Calculated properties

InV3O8 (P1); Boltzmann equation in the hybrid HSE06; ratio of coherences' conductivity κC to total lattice thermal conductivity at 300 K (Boltzmann equation, HSE06) 12.08 %; mean ratio of phonon linewidth to phonon frequency at 300 K from the Boltzmann equation with HSE06 force constants 2.82 %
chalcopyrite AlCuTe2; Boltzmann equation in the hybrid HSE06; ratio of coherences' conductivity κC to total lattice thermal conductivity at 300 K (Boltzmann equation, HSE06) 1.24 %; max/min LTC anisotropy at 300 K (DFT-HSE06 + BTE) 1.02; HSE06 lattice thermal conductivity along the least conductive direction at 300 K 8.34 W/mK; mean ratio of phonon linewidth to phonon frequency at 300 K from the Boltzmann equation with HSE06 force constants 1.09 %; direction-averaged lattice thermal conductivity κ_lat at 300 K from the HSE06 phonon BTE 8.39 W/mK; vs measured: thermal conductivity 0.032 W/(cm K) (chalcopyrite)
Ta2O5 (#59); Boltzmann equation in the hybrid HSE06; ratio of coherences' conductivity κC to total lattice thermal conductivity at 300 K (Boltzmann equation, HSE06) 3.80 %; maximum-to-minimum directional phonon thermal conductivity ratio at 300 K from HSE06 3.2; HSE06 lattice thermal conductivity along the least conductive direction at 300 K 5.95 W/mK; average frequency-normalised phonon broadening at 300 K at the HSE06 level 2.3 %; direction-averaged lattice thermal conductivity κ_lat at 300 K from the HSE06 phonon BTE 12.18 W/mK; vs measured: Ta2O5 (phase not stated): thermal conductivity 0.12 W/(m K) (cross-plane, 0.5-2.0 um sputtered film on silicon)
Ag2InGaO4 (P-3m1); Boltzmann equation in the hybrid HSE06; ratio of coherences' conductivity κC to total lattice thermal conductivity at 300 K (Boltzmann equation, HSE06) 3.00 %; max/min LTC anisotropy at 300 K (DFT-HSE06 + BTE) 1.63; smallest eigenvalue of κ_lat (HSE06, phonon BTE, T = 300 K) 10.10 W/mK; average frequency-normalised phonon broadening at 300 K at the HSE06 level 2.5 %; orientation-averaged phonon thermal conductivity at 300 K calculated with the HSE06 hybrid functional 12.21 W/mK